First-principles data

According to vdW-DF3-opt2, Ta2Nb4VN7 [P-6m2] has a formation energy of -1.36 eV per atom.
At the PBEsol level, B2 TaRu [Pm-3m] (at 3 GPa) shows a density of states within about 0.2 eV of the Fermi level of 1.514 states/eV per atom and a mean Fermi velocity of 3.529 10⁵ m/s.
At the r²SCAN + SOC level, mobile electrons in hexagonal Sn<sub>6</sub>SiO<sub>8</sub> [P6<sub>3</sub>mc] shows a Seebeck coefficient at 300 K (doping 1e+18 per cm³) of -499 μV/K, a Seebeck coefficient at 300 K (doping 1e+19 per cm³) of -304 μV/K, a Seebeck coefficient at 300 K (doping 1e+20 per cm³) of -138 μV/K and a Seebeck coefficient at 300 K (doping 1e+21 per cm³) of -28 μV/K.
According to HSE06, CsBaSiTe3 [C2/m] has a calculated least direct gap of 2.71 eV and a calculated band gap with spin-orbit coupling of 2.59 eV.
According to r²SCAN + SOC, monoclinic K<sub>3</sub>ThCl<sub>7</sub> [Cm] has a valence spin splitting of 0.00 meV and a conduction spin splitting of 6 meV.
According to r2SCAN, the (10-10) surface of Pt3In2 [P63/mmc] (ending in half a plane of In over 4 Pt) has a surface energy of 1.38 J/m².
At the r²SCAN with HSE06 band edges level, an antimony vacancy in cubic ordered AlSb<sub>0.125</sub>As<sub>0.875</sub> [F-43m] (remark: further charges may be stable) shows a zero phonon line (hole capture at charge 0) of 1.13 eV, a relaxation energy (hole capture at charge 0) of 0.30 eV, a mean phonon energy (hole capture at charge 0) of 28 meV, a lower bound on the Huang Rhys factor (hole capture at charge 0) of 10.6, a classical barrier to nonradiative capture (hole capture at charge 0) of 0.56 eV and an emission peak if radiative (hole capture at charge 0) of 0.82 eV.
According to r²SCAN with HSE06 band edges, a potassium vacancy in monoclinic KAu(IO<sub>3</sub>)<sub>4</sub> [C2] (remark: further charges may be stable) has a unpaired electrons (charge 0) of 1 and a unpaired electrons (charge -1) of 0.00.
According to r2SCAN, the (310) surface of MgZr2Cu2 [P4/mbm] has a surface energy of 1.67 J/m².
At the HSE06 + SOC level, positive charge carriers (holes) in monoclinic CdZn<sub>2</sub>Se<sub>3</sub> [Cc] shows a highest power factor over relaxation time (with a coefficient of at least 100 microvolt per K, 600 K) of 23 ×10¹⁰ W/(m K² s).
At the r2SCAN level, orthorhombic Ca<sub>2</sub>Al<sub>2</sub>O<sub>5</sub> [Fmmm] shows a distance to the next valence band of 0.58 eV.
According to r2SCAN, TiCuGeSi [P4/nmm] (remark: metallic, and in good metals electrons carry most of the heat) has an electronic thermal conductivity by Wiedemann Franz at 300 K of 29 W/(m K), a bulk over shear modulus of 1.53, a longitudinal sound speed of 6.33 km/s, a transverse sound speed of 3.74 km/s, a mean sound speed of 4.14 km/s, a Debye temperature of 508 K and a minimum lattice thermal conductivity of 1.3 W/(m K).
According to r2SCAN, cubic perovskite BaPbO<sub>3</sub> has a formation energy of -1.90 eV per atom.
According to r²SCAN+U, triclinic Li<sub>3</sub>Co<sub>3</sub>(PO<sub>4</sub>)<sub>4</sub> [P1] has a magnetisation of 0.079 T.
According to r2SCAN, cubic Pd<sub>13</sub>Cu<sub>19</sub> [Fm-3m] has a volume of 12.9 Å³ per atom.
According to r2SCAN, orthorhombic Sc<sub>2</sub>MnNiGa<sub>4</sub> [Amm2] has a states at the Fermi level per eV per atom of its element (Sc 3d) of 0.46, a states at the Fermi level per eV per atom of its element (Mn 3d) of 0.44, a states at the Fermi level per eV per atom of its element (Ni 3d) of 0.32, a states at the Fermi level per eV per atom of its element (Ga 4s) of 0.019 and a states at the Fermi level per eV per atom of its element (Ga 4p) of 0.15.
According to r2SCAN, rhombohedral CaCo<sub>12</sub>B<sub>6</sub> [R-3m] has a site moments (Ca) of -0.05 μB and a site moments (B) of -0.07 μB.
At the optB86b-vdW level, monoclinic Ag<sub>2</sub>Te<sub>2</sub>S [C2/m] shows a density of states within about 0.2 eV of the Fermi level of 0.461 states/eV per atom.
According to r2SCAN, trigonal BaRuTeO<sub>6</sub> [P312] has a nearest neighbours (Te–O) of 1.95 Å, a nearest neighbours (Ru–O) of 2.00 Å and a nearest neighbours (Ba–O) of 2.71 Å.
At the HSE06 level, Ge2TeI2 [R-3m] shows a calculated band gap of 1.64 eV.
According to PET-MAD-S 1.6 (machine-learned potential), tetragonal NbVRu<sub>4</sub>Zn<sub>2</sub> [P4/mmm] (m/n superlattice, m = 1, n = 1) has a shear modulus (Hill average) of 83.15 GPa, a Young's modulus (Hill average) of 218.8 GPa, an elastic constant C11 of 336.5 GPa, an elastic constant C12 of 161.3 GPa, an elastic constant C13 of 119.8 GPa and an elastic constant C33 of 311.6 GPa.
According to r²SCAN+rVV10, trigonal InSiTe<sub>3</sub> [P-31m] has a field gradient Vzz (Te) of 31.5 ×10²¹ V/m² and a field gradient's asymmetry (Te) of 0.01.
According to HSE06, dittmarite-type KNiPO<sub>4</sub>·H<sub>2</sub>O has a calculated least direct gap of 5.55 eV.
At the HSE06@PBE level, rhombohedral LiAsF<sub>6</sub> [R-3] shows a calculated smallest direct gap of 7.541 eV.